First-principles data

Ba6PS2I3 [C2/m] by r2SCAN+rVV10 => N_5d(E$_{F}$) of Ba in states/(eV·Ba atom) 0.76, N_3p(E$_{F}$) of P in states/(eV·P atom) 0.043, N_3p(E$_{F}$) of S in states/(eV·S atom) 0.024, N_5p(E$_{F}$) of I in states/(eV·I atom) 0.032
orthorhombic molybdenum monoboride by r2SCAN meta-GGA => N_4d(E$_{F}$) of Mo in states/(eV·Mo atom) 0.74, N_2p(E$_{F}$) of B in states/(eV·B atom) 0.090
TiSiTe [#129] by r2SCAN+rVV10 => N_3d(E$_{F}$) of Ti in states/(eV·Ti atom) 0.62, N_3p(E$_{F}$) of Si in states/(eV·Si atom) 0.13, N_5s(E$_{F}$) of Te in states/(eV·Te atom) 0.008, N_5p(E$_{F}$) of Te in states/(eV·Te atom) 0.13
NdPtAl [#62] by r2SCAN meta-GGA => N_5d(E$_{F}$) of Nd in states/(eV·Nd atom) 0.83, N_5d(E$_{F}$) of Pt in states/(eV·Pt atom) 0.17, N_3p(E$_{F}$) of Al in states/(eV·Al atom) 0.50
Y3ScZn [Cmcm] by r2SCAN meta-GGA => N_4d(E$_{F}$) of Y in states/(eV·Y atom) 1.05, N_3d(E$_{F}$) of Sc in states/(eV·Sc atom) 0.88, N_3d(E$_{F}$) of Zn in states/(eV·Zn atom) 0.016
ScMn$_{2}$BC [#63] by r2SCAN meta-GGA => N_3d(E$_{F}$) of Sc in states/(eV·Sc atom) 0.25, N_3d(E$_{F}$) of Mn in states/(eV·Mn atom) 0.67, N_2p(E$_{F}$) of B in states/(eV·B atom) 0.20, N_2p(E$_{F}$) of C in states/(eV·C atom) 0.14
LaSc$_{2}$NiIr$_{2}$Sn$_{3}$ [#38] by r2SCAN meta-GGA => N_5p(E$_{F}$) of Sn in states/(eV·Sn atom) 0.29
TiCoPtAl [#216] by r2SCAN meta-GGA => N_3d(E$_{F}$) of Ti in states/(eV·Ti atom) 0.41, N_3d(E$_{F}$) of Co in states/(eV·Co atom) 0.096, N_5d(E$_{F}$) of Pt in states/(eV·Pt atom) 0.087, N_3p(E$_{F}$) of Al in states/(eV·Al atom) 0.087
TlAgMn$_{2}$Br$_{8}$ [#147] by r2SCAN+U+rVV10 => N_6s(E$_{F}$) of Tl in states/(eV·Tl atom) 0.002, N_6p(E$_{F}$) of Tl in states/(eV·Tl atom) 0.004, N_4d(E$_{F}$) of Ag in states/(eV·Ag atom) 0.15, N_3d(E$_{F}$) of Mn in states/(eV·Mn atom) 0.076, N_4p(E$_{F}$) of Br in states/(eV·Br atom) 0.21
CaMgAl$_{3}$ [#119] by r2SCAN meta-GGA => N_3d(E$_{F}$) of Ca in states/(eV·Ca atom) 0.28, N_3p(E$_{F}$) of Al in states/(eV·Al atom) 0.23
Nb$_{2}$RhSe$_{6}$ [#12] by r2SCAN+rVV10 => N_4d(E$_{F}$) of Rh in states/(eV·Rh atom) 0.58, N_4d(E$_{F}$) of Nb in states/(eV·Nb atom) 0.42, N_4p(E$_{F}$) of Se in states/(eV·Se atom) 0.19
Ca$_{2}$Al$_{5}$ [#12] by r2SCAN meta-GGA => N_3d(E$_{F}$) of Ca in states/(eV·Ca atom) 0.29, N_3p(E$_{F}$) of Al in states/(eV·Al atom) 0.21
Cu$_{4}$Zn$_{4}$Al [#139] by r2SCAN meta-GGA => N_3d(E$_{F}$) of Cu in states/(eV·Cu atom) 0.068, N_3d(E$_{F}$) of Zn in states/(eV·Zn atom) 0.007, N_3p(E$_{F}$) of Al in states/(eV·Al atom) 0.41
LaNiScS3 [P21/m] by r2SCAN meta-GGA => N_5d(E$_{F}$) of La in states/(eV·La atom) 0.18, N_4f(E$_{F}$) of La in states/(eV·La atom) 0.042, N_3d(E$_{F}$) of Ni in states/(eV·Ni atom) 0.44, N_3d(E$_{F}$) of Sc in states/(eV·Sc atom) 0.20, N_3p(E$_{F}$) of S in states/(eV·S atom) 0.052
CaIn$_{2}$Ge$_{2}$ [#164] by r2SCAN meta-GGA => N_3d(E$_{F}$) of Ca in states/(eV·Ca atom) 0.042, N_5s(E$_{F}$) of In in states/(eV·In atom) 0.042, N_5p(E$_{F}$) of In in states/(eV·In atom) 0.032, N_4s(E$_{F}$) of Ge in states/(eV·Ge atom) 0.013, N_4p(E$_{F}$) of Ge in states/(eV·Ge atom) 0.10
CaFe$_{6}$Al$_{6}$ [#71] by r2SCAN meta-GGA => N_3d(E$_{F}$) of Ca in states/(eV·Ca atom) 0.37, N_3d(E$_{F}$) of Fe in states/(eV·Fe atom) 0.58, N_3p(E$_{F}$) of Al in states/(eV·Al atom) 0.24